DFT results

We ran r²SCAN+rVV10 on RbZn₄Sb₃ in P4/mmm, tetragonal and found that its total magnetic moment per formula unit is 0.00 μB.
When MnFePd in I4mm, tetragonal is calculated with DFT (PBE), the total magnetic moment per formula unit is 0.00 μB.
When FePbO₃ in R3̄, rhombohedral is calculated with TASK, the total magnetic moment per formula unit is 4.0 μB.
We ran r2SCAN meta-GGA on CsPd₂Te₃ in P3̄m1, trigonal and found that its total magnetic moment per formula unit is 0.00 μB.
We ran r²SCAN+rVV10 on cesium hexafluoroosmate(IV) in P3̄m1, trigonal (remark: the magnetic order is undecided) and found that its total magnetic moment per formula unit is 0.00 μB.
When Li₃InMn₄Sn₄ in I4mm, tetragonal is calculated with HSE12s (remark: another spin order may be lower), the total magnetic moment per formula unit is 17.28 μB.
When Tl₂PbCl₆ in P2₁/c, monoclinic is calculated with r²SCAN+rVV10, the total magnetic moment per formula unit is 0.00 μB.
When Y₂Fe₁₇C₃ in R3̄m, rhombohedral is calculated with DFT (PBEsol), the total magnetic moment per formula unit is 31.25 μB.
When Mg₂IrAl₃ in P6₃/mmc, hexagonal is calculated with r2SCAN meta-GGA, the total magnetic moment per formula unit is 0.00 μB.
We ran r2SCAN meta-GGA on Ni₅Cu₆ in C2/m, monoclinic (remark: the magnetic order is undecided) and found that its total magnetic moment per formula unit is 1.9 μB.
We ran r2SCAN meta-GGA on zirconium monoarsenide in I4₁md, tetragonal and found that its total magnetic moment per formula unit is 0.00 μB.
When La3VSi6O18 in P1 is calculated with r2SCAN meta-GGA (remark: the magnetic order is undecided), the total magnetic moment per formula unit is 2.00 μB.
We ran PBE+U on SrCa₃Mn₄O₁₂ in Pm, monoclinic (remark: other calculations of this phase find no net moment) and found that its total magnetic moment per formula unit is 12.0 μB.
When Hf₅MnSb₂ in I4/mcm, tetragonal is calculated with r2SCAN meta-GGA (remark: the magnetic order is undecided), the total magnetic moment per formula unit is 1.81 μB.
When Y₂SbI₂ in P3̄m1, trigonal is calculated with r²SCAN+rVV10, the total magnetic moment per formula unit is 0.00 μB.
We ran r2SCAN meta-GGA on ZrTiGe in I4/mmm and found that its total magnetic moment per formula unit is 0.00 μB.
We ran r2SCAN meta-GGA on Co4Sn in R-3m and found that its total magnetic moment per formula unit is 7.14 μB.
When Sc₂N₄S in Fd3̄m, cubic is calculated with r2SCAN meta-GGA, the total magnetic moment per formula unit is 0.00 μB.
We ran r²SCAN+rVV10 on Cs₅As₂Br₂ in Cmce, orthorhombic and found that its total magnetic moment per formula unit is 0.00 μB.
We ran revPBE on Na₄MnNiCl₈ in P2/m, monoclinic (remark: another spin order may be lower) and found that its total magnetic moment per formula unit is 7.0 μB.
We ran r2SCAN meta-GGA on Ag₂HgSnTeSe₃ in Cm, monoclinic and found that its total magnetic moment per formula unit is 0.00 μB.
When NbCrPb in P-62m is calculated with r²SCAN+rVV10 (remark: another spin order may be lower), the total magnetic moment per formula unit is 2.38 μB.
We ran r²SCAN+U on VAs2O4 in P42/mbc and found that its total magnetic moment per formula unit is 0.00 μB.
We ran r²SCAN+U on AgFeSi₂O₆ in C2/c, monoclinic and found that its total magnetic moment per formula unit is 0.00 μB.
We ran r2SCAN meta-GGA on Fe₂CuZn in Cmm2, orthorhombic and found that its total magnetic moment per formula unit is 0.00 μB.
When ScNb₂O₆ in P4₂/mnm, tetragonal is calculated with r2SCAN meta-GGA, the total magnetic moment per formula unit is 0.00 μB.
When PbCd₆O₈ in Fm3̄m, cubic is calculated with HSE06 hybrid DFT, the total magnetic moment per formula unit is 0.00 μB.
We ran DFT (PBEsol) on AuBe₂ in I4/mmm, tetragonal and found that its total magnetic moment per formula unit is 0.00 μB.
We ran r2SCAN meta-GGA on Gd₂Be₂GeSi in P6̄m2, hexagonal and found that its total magnetic moment per formula unit is 15.28 μB.
We ran r2SCAN meta-GGA on MgFeF₄ in C2/c, monoclinic (remark: other calculations of this phase find no net moment) and found that its total magnetic moment per formula unit is 4.00 μB.
When Ta₂V₃C₄ in C2/m, monoclinic is calculated with r2SCAN meta-GGA, the total magnetic moment per formula unit is 0.00 μB.
We ran r2SCAN meta-GGA on GaAlSe₃ in Cmc2₁, orthorhombic and found that its total magnetic moment per formula unit is 0.00 μB.